| crystal | space group | functional | result |
|---|---|---|---|
| In<sub>4</sub>Ba<sub>7</sub> | P-6m2, hexagonal | r2SCAN | mean Bader charge on barium atoms 0.96 e; mean Bader charge on indium atoms -1.69 e |
| Al<sub>2</sub>Ga<sub>3</sub>Zr | Cmmm, orthorhombic | r2SCAN | mean Bader charge on zirconium atoms 1.16 e; mean Bader charge on gallium atoms -0.75 e; mean Bader charge on aluminum atoms 0.55 e |
| CrWNb<sub>2</sub> | P4/mmm, tetragonal | r2SCAN | mean Bader charge on niobium atoms 0.53 e; mean Bader charge on tungsten atoms -0.78 e; mean Bader charge on chromium atoms -0.27 e |
| GaCuPdMg<sub>3</sub>Y<sub>3</sub> | P-6, hexagonal | r2SCAN | mean Bader charge on yttrium atoms 1.54 e; mean Bader charge on magnesium atoms 1.28 e; mean Bader charge on palladium atoms -2.85 e; mean Bader charge on copper atoms -3.11 e; mean Bader charge on gallium atoms -2.51 e |
| TiZrAgS<sub>4</sub> | Imm2, orthorhombic | r2SCAN | mean Bader charge on silver atoms 0.49 e; mean Bader charge on zirconium atoms 2.17 e; mean Bader charge on titanium atoms 1.76 e; mean Bader charge on sulfur atoms -1.10 e |
| NiPd2Sb4 | C2/m | r2SCAN | mean Bader charge on nickel atoms -0.18 e; mean Bader charge on palladium atoms -0.48 e; mean Bader charge on antimony atoms 0.28 e |
| VSi<sub>2</sub>O<sub>6</sub> | C2/c, monoclinic | r2SCAN+U | mean Bader charge on vanadium atoms 2.29 e; mean Bader charge on silicon atoms 3.35 e; mean Bader charge on oxygen atoms -1.50 e |
| Sc<sub>5</sub>Te<sub>6</sub> | C2/m, monoclinic | r2SCAN+rVV10 | mean Bader charge on scandium atoms 1.59 e; mean Bader charge on tellurium atoms -1.32 e |
| LiCo(CO3)2 | R-3 | r2SCAN+U | mean Bader charge on lithium atoms 0.92 e; mean Bader charge on cobalt atoms 1.61 e; mean Bader charge on carbon atoms 2.39 e; mean Bader charge on oxygen atoms -1.22 e |
| ZnLi<sub>4</sub>SeO<sub>6</sub> | C2, monoclinic | r2SCAN | mean Bader charge on lithium atoms 0.90 e; mean Bader charge on zinc atoms 1.34 e; mean Bader charge on selenium atoms 2.85 e; mean Bader charge on oxygen atoms -1.30 e |
| K2MnF6 | Fm-3m | r2SCAN+U | mean Bader charge on potassium atoms 0.91 e; mean Bader charge on manganese atoms 2.24 e; mean Bader charge on fluorine atoms -0.68 e |
| Mn<sub>2</sub>TlK<sub>3</sub>Cl<sub>9</sub> | P-3m1, trigonal | r2SCAN+U+rVV10 | mean Bader charge on potassium atoms 0.90 e; mean Bader charge on thallium atoms 1.00 e; mean Bader charge on manganese atoms 1.47 e; mean Bader charge on chlorine atoms -0.74 e |
| D019 Mg<sub>0.25</sub>Cd<sub>0.75</sub> | - | r2SCAN | mean Bader charge on magnesium atoms 1.52 e; mean Bader charge on cadmium atoms -0.51 e |
| VCoMg<sub>14</sub>O<sub>16</sub> | Pmmm, orthorhombic | r2SCAN+U | mean Bader charge on magnesium atoms 1.74 e; mean Bader charge on cobalt atoms 1.31 e; mean Bader charge on vanadium atoms 1.46 e; mean Bader charge on oxygen atoms -1.70 e |
| Al<sub>11</sub>Zn<sub>18</sub> | Cm, monoclinic | r2SCAN | mean Bader charge on zinc atoms -0.28 e; mean Bader charge on aluminum atoms 0.45 e |
| Sc<sub>4</sub>CO<sub>3</sub> | Pm-3m, cubic | r2SCAN | mean Bader charge on scandium atoms 1.73 e; mean Bader charge on carbon atoms -2.27 e; mean Bader charge on oxygen atoms -1.55 e |
| K3ThCl7 | Cm | r2SCAN+rVV10 | mean Bader charge on potassium atoms 0.87 e; mean Bader charge on thorium atoms 2.64 e; mean Bader charge on chlorine atoms -0.75 e |
| Bi<sub>2</sub>Ag<sub>3</sub>Pd<sub>4</sub> | P-3m1, trigonal | r2SCAN | mean Bader charge on palladium atoms -0.29 e; mean Bader charge on silver atoms 0.06 e; mean Bader charge on bismuth atoms 0.49 e |
| Ba<sub>3</sub>Ge<sub>2</sub>Sb<sub>2</sub> | Immm, orthorhombic | r2SCAN+rVV10 | mean Bader charge on barium atoms 1.24 e; mean Bader charge on germanium atoms -0.65 e; mean Bader charge on antimony atoms -1.21 e |
| La2Sc2O | P4/mmm | r2SCAN | mean Bader charge on lanthanum atoms 0.59 e; mean Bader charge on scandium atoms 0.15 e; mean Bader charge on oxygen atoms -1.48 e |
| Cs2Ce2PuSe6 | C2/m | r2SCAN+rVV10 | mean Bader charge on cesium atoms 0.80 e; mean Bader charge on cerium atoms 1.86 e; mean Bader charge on plutonium atoms 1.77 e; mean Bader charge on selenium atoms -1.18 e |
| PdNiNb<sub>2</sub> | P4/mmm, tetragonal | r2SCAN | mean Bader charge on niobium atoms 0.84 e; mean Bader charge on nickel atoms -0.81 e; mean Bader charge on palladium atoms -0.87 e |
| AlMnNaF<sub>6</sub> | P-31c, trigonal | r2SCAN+U | mean Bader charge on sodium atoms 0.90 e; mean Bader charge on manganese atoms 1.69 e; mean Bader charge on aluminum atoms 2.64 e; mean Bader charge on fluorine atoms -0.87 e |
| MgPt2Ge | Cmcm | r2SCAN | mean Bader charge on magnesium atoms 1.65 e; mean Bader charge on platinum atoms -1.05 e; mean Bader charge on germanium atoms 0.45 e |
| Na2HgGe2S6 | Cc | r2SCAN | mean Bader charge on sodium atoms 0.88 e; mean Bader charge on mercury atoms 0.58 e; mean Bader charge on germanium atoms 1.43 e; mean Bader charge on sulfur atoms -0.87 e |
| FeCoNi2 | I4/mmm | r2SCAN | mean Bader charge on iron atoms 0.42 e; mean Bader charge on cobalt atoms 0.05 e; mean Bader charge on nickel atoms -0.23 e |
| AcLiOTe | P4/nmm, tetragonal | r2SCAN | mean Bader charge on lithium atoms 0.87 e; mean Bader charge on actinium atoms 2.17 e; mean Bader charge on oxygen atoms -1.45 e; mean Bader charge on tellurium atoms -1.58 e |
| Ni<sub>2</sub>MgCa<sub>6</sub> | Immm, orthorhombic | r2SCAN | mean Bader charge on magnesium atoms -1.98 e; mean Bader charge on nickel atoms -1.99 e |
| U<sub>2</sub>Tl<sub>5</sub>Br<sub>12</sub> | C2/m, monoclinic | r2SCAN+U | mean Bader charge on thallium atoms 0.70 e; mean Bader charge on uranium atoms 2.15 e; mean Bader charge on bromine atoms -0.65 e |
| ordered W<sub>0.25</sub>Mo<sub>0.75</sub> | Cmcm, orthorhombic | r2SCAN | mean Bader charge on tungsten atoms -0.15 e; mean Bader charge on molybdenum atoms 0.05 e |
| Mn<sub>3</sub>BaRb<sub>4</sub>F<sub>12</sub> | Im-3m, cubic | r2SCAN+U | mean Bader charge on rubidium atoms 0.91 e; mean Bader charge on barium atoms 1.67 e; mean Bader charge on manganese atoms 1.64 e; mean Bader charge on fluorine atoms -0.85 e |
| Zn<sub>4</sub>PtNi<sub>3</sub> | Pmmm, orthorhombic | r2SCAN | mean Bader charge on nickel atoms -0.17 e; mean Bader charge on platinum atoms -0.91 e; mean Bader charge on zinc atoms 0.35 e |